First-principles data

Sc2V4Ge3C3 (C2/c) was studied in r2SCAN meta-GGA, where its closest V–C contact distance equals 2.01 angstrom, its closest Sc–C contact distance equals 2.27 angstrom and its closest V–Ge contact distance equals 2.66 angstrom. Within r2SCAN+rVV10, monoclinic Bi$_{2}$BaSb (No. 12) is found to have a shortest Bi–Bi bond length of 3.16 angstrom, a closest Bi–Sb contact distance of 3.23 angstrom and a closest Ba–Sb contact distance of 3.59 angstrom. Within r2SCAN meta-GGA, tetragonal Zn$_{8}$Au (No. 139) is found to have a shortest Zn–Zn bond length of 2.68 angstrom and a closest Au–Zn contact distance of 2.76 angstrom. Within r2SCAN+U, orthorhombic MnMgGeO$_{4}$ (No. 74) is found to have a closest Ge–O contact distance of 1.85 angstrom, a closest Mg–O contact distance of 1.96 angstrom and a closest Mn–O contact distance of 2.12 angstrom.